Simulation summary

Hole-type charge carriers in orthorhombic RuB$_{2}$ was studied in r²SCAN with spin–orbit coupling (remark: The undoped crystal's own electrons and holes change the coefficient by 10 μV/K or more up to 10²¹ per cm³ at 300 K, up to 10²¹ at 600 K and up to 10²¹ at 900 K, and the second set's often at heavier doping and lower temperature too. Those values, of which some even have their sign reversed, hang on the overlap, and on giving electrons and holes the same relaxation time. r2SCAN can close a real gap. HSE06 gives these bands no gap), where its Seebeck coefficient at 900 K and a carrier concentration of 1e+18 cm⁻³ equals -3 uV/K, its Seebeck coefficient at 900 K and a carrier concentration of 1e+19 cm⁻³ equals -3 uV/K, its Seebeck coefficient at 900 K and a carrier concentration of 1e+20 cm⁻³ equals -2 uV/K and its Seebeck coefficient at 900 K and a carrier concentration of 1e+21 cm⁻³ equals 0 uV/K. Within HSE06 with spin–orbit coupling, electrons in Ca3Ni7B2 (R-3m) is found to have a Seebeck coefficient at 900 K and a carrier concentration of 1e+18 cm⁻³ of -23 uV/K, a Seebeck coefficient at 900 K and a carrier concentration of 1e+19 cm⁻³ of -23 uV/K, a Seebeck coefficient at 900 K and a carrier concentration of 1e+20 cm⁻³ of -25 uV/K and a Seebeck coefficient at 900 K and a carrier concentration of 1e+21 cm⁻³ of -33 uV/K. CB electrons in RhLiO$_{2}$ (Fd$\bar{3}$m) was studied in HSE06 with spin–orbit coupling, where its Seebeck coefficient at 900 K and a carrier concentration of 1e+18 cm⁻³ equals -791 uV/K, its Seebeck coefficient at 900 K and a carrier concentration of 1e+19 cm⁻³ equals -592 uV/K, its Seebeck coefficient at 900 K and a carrier concentration of 1e+20 cm⁻³ equals -395 uV/K and its Seebeck coefficient at 900 K and a carrier concentration of 1e+21 cm⁻³ equals -203 uV/K. Hole-type charge carriers in PO$_{2}$F (P2$_{1}$2$_{1}$2$_{1}$) was studied in r²SCAN with spin–orbit coupling (remark: The holes are so heavy that they may hop rather than move in bands, which the calculation assumes), where its Seebeck coefficient at 900 K and a carrier concentration of 1e+18 cm⁻³ equals 880 uV/K, its Seebeck coefficient at 900 K and a carrier concentration of 1e+19 cm⁻³ equals 682 uV/K, its Seebeck coefficient at 900 K and a carrier concentration of 1e+20 cm⁻³ equals 483 uV/K and its Seebeck coefficient at 900 K and a carrier concentration of 1e+21 cm⁻³ equals 285 uV/K. Electrons in LaY3Sc4O12 (Pm) was studied in HSE06 with spin–orbit coupling, where its Seebeck coefficient at 900 K and a carrier concentration of 1e+18 cm⁻³ equals -786 uV/K, its Seebeck coefficient at 900 K and a carrier concentration of 1e+19 cm⁻³ equals -587 uV/K, its Seebeck coefficient at 900 K and a carrier concentration of 1e+20 cm⁻³ equals -390 uV/K and its Seebeck coefficient at 900 K and a carrier concentration of 1e+21 cm⁻³ equals -201 uV/K. Within r²SCAN with spin–orbit coupling, holes in Zr2TiNi2Pd2As4 (Pm) (remark: The undoped crystal's own electrons and holes change the coefficient by 10 μV/K or more up to 10²⁰ per cm³ at 300 K, up to 10²¹ at 600 K and up to 10²¹ at 900 K, and the second set's often at heavier doping and lower temperature too. Those values, of which some even have their sign reversed, hang on the overlap, and on giving electrons and holes the same relaxation time. r2SCAN can close a real gap. HSE06 gives these bands no gap) is found to have a Seebeck coefficient at 900 K and a carrier concentration of 1e+18 cm⁻³ of -7 uV/K, a Seebeck coefficient at 900 K and a carrier concentration of 1e+19 cm⁻³ of -6 uV/K, a Seebeck coefficient at 900 K and a carrier concentration of 1e+20 cm⁻³ of -2 uV/K and a Seebeck coefficient at 900 K and a carrier concentration of 1e+21 cm⁻³ of 25 uV/K. Hole-type charge carriers in Y$_{2}$BaS$_{4}$ (Pnma) was studied in r²SCAN with spin–orbit coupling, where its Seebeck coefficient at 900 K and a carrier concentration of 1e+18 cm⁻³ equals 685 uV/K, its Seebeck coefficient at 900 K and a carrier concentration of 1e+19 cm⁻³ equals 487 uV/K, its Seebeck coefficient at 900 K and a carrier concentration of 1e+20 cm⁻³ equals 293 uV/K and its Seebeck coefficient at 900 K and a carrier concentration of 1e+21 cm⁻³ equals 130 uV/K. CB electrons in BiSrBS$_{4}$ (C2/m) was studied in HSE06 with spin–orbit coupling, where its Seebeck coefficient at 900 K and a carrier concentration of 1e+18 cm⁻³ equals -723 uV/K, its Seebeck coefficient at 900 K and a carrier concentration of 1e+19 cm⁻³ equals -525 uV/K, its Seebeck coefficient at 900 K and a carrier concentration of 1e+20 cm⁻³ equals -327 uV/K and its Seebeck coefficient at 900 K and a carrier concentration of 1e+21 cm⁻³ equals -136 uV/K. Within HSE06 with spin–orbit coupling, hole-type charge carriers in Ba$_{3}$Si$_{4}$P$_{6}$ (P2$_{1}$/m) is found to have a Seebeck coefficient at 900 K and a carrier concentration of 1e+18 cm⁻³ of 592 uV/K, a Seebeck coefficient at 900 K and a carrier concentration of 1e+19 cm⁻³ of 418 uV/K, a Seebeck coefficient at 900 K and a carrier concentration of 1e+20 cm⁻³ of 235 uV/K and a Seebeck coefficient at 900 K and a carrier concentration of 1e+21 cm⁻³ of 95 uV/K. Hole-type charge carriers in SnCaSeS (Pmm2) was studied in r²SCAN with spin–orbit coupling (remark: The undoped crystal's own electrons and holes change the coefficient by 10 μV/K or more up to 10¹⁸ per cm³ at 300 K, up to 10¹⁹ at 600 K and up to 10¹⁹ at 900 K, and the second set's often at heavier doping and lower temperature too. Those values hang on the gap, and on giving electrons and holes the same relaxation time. r2SCAN usually makes a gap too narrow. HSE06 gives these bands a gap of 0.13 eV), where its Seebeck coefficient at 900 K and a carrier concentration of 1e+18 cm⁻³ equals 47 uV/K, its Seebeck coefficient at 900 K and a carrier concentration of 1e+19 cm⁻³ equals 119 uV/K and its Seebeck coefficient at 900 K and a carrier concentration of 1e+20 cm⁻³ equals 126 uV/K. CB electrons in HfPN$_{3}$ (C2/c) was studied in r²SCAN with spin–orbit coupling, where its Seebeck coefficient at 900 K and a carrier concentration of 1e+18 cm⁻³ equals -714 uV/K, its Seebeck coefficient at 900 K and a carrier concentration of 1e+19 cm⁻³ equals -515 uV/K, its Seebeck coefficient at 900 K and a carrier concentration of 1e+20 cm⁻³ equals -317 uV/K and its Seebeck coefficient at 900 K and a carrier concentration of 1e+21 cm⁻³ equals -122 uV/K. Within HSE06 with spin–orbit coupling, CB electrons in Li$_{4}$NH (I4$_{1}$/a) is found to have a Seebeck coefficient at 900 K and a carrier concentration of 1e+18 cm⁻³ of -598 uV/K, a Seebeck coefficient at 900 K and a carrier concentration of 1e+19 cm⁻³ of -403 uV/K, a Seebeck coefficient at 900 K and a carrier concentration of 1e+20 cm⁻³ of -234 uV/K and a Seebeck coefficient at 900 K and a carrier concentration of 1e+21 cm⁻³ of -151 uV/K. CB electrons in Cd$_{3}$O$_{2}$Cl$_{2}$ (P2$_{1}$/c) was studied in r²SCAN with spin–orbit coupling, where its Seebeck coefficient at 900 K and a carrier concentration of 1e+18 cm⁻³ equals -458 uV/K, its Seebeck coefficient at 900 K and a carrier concentration of 1e+19 cm⁻³ equals -264 uV/K and its Seebeck coefficient at 900 K and a carrier concentration of 1e+20 cm⁻³ equals -102 uV/K. Holes in La2HfN2S2 (I4/mmm) was studied in HSE06 with spin–orbit coupling, where its Seebeck coefficient at 900 K and a carrier concentration of 1e+18 cm⁻³ equals 582 uV/K, its Seebeck coefficient at 900 K and a carrier concentration of 1e+19 cm⁻³ equals 385 uV/K, its Seebeck coefficient at 900 K and a carrier concentration of 1e+20 cm⁻³ equals 196 uV/K and its Seebeck coefficient at 900 K and a carrier concentration of 1e+21 cm⁻³ equals 78 uV/K. Within r²SCAN with spin–orbit coupling, electrons in Ba2Bi2S5 (C2/m) (remark: The undoped crystal's own electrons and holes change the coefficient by 10 μV/K or more up to 10¹⁸ per cm³ at 900 K, and the second set's often at heavier doping and lower temperature too. Those values hang on the gap, and on giving electrons and holes the same relaxation time. r2SCAN usually makes a gap too narrow. HSE06 gives these bands a gap of 1.28 eV) is found to have a Seebeck coefficient at 900 K and a carrier concentration of 1e+18 cm⁻³ of -552 uV/K, a Seebeck coefficient at 900 K and a carrier concentration of 1e+19 cm⁻³ of -476 uV/K, a Seebeck coefficient at 900 K and a carrier concentration of 1e+20 cm⁻³ of -286 uV/K and a Seebeck coefficient at 900 K and a carrier concentration of 1e+21 cm⁻³ of -112 uV/K. Hole-type charge carriers in In$_{2}$SeS$_{2}$ (I4$_{1}$md) was studied in HSE06 with spin–orbit coupling, where its Seebeck coefficient at 900 K and a carrier concentration of 1e+18 cm⁻³ equals 782 uV/K, its Seebeck coefficient at 900 K and a carrier concentration of 1e+19 cm⁻³ equals 584 uV/K, its Seebeck coefficient at 900 K and a carrier concentration of 1e+20 cm⁻³ equals 386 uV/K and its Seebeck coefficient at 900 K and a carrier concentration of 1e+21 cm⁻³ equals 196 uV/K.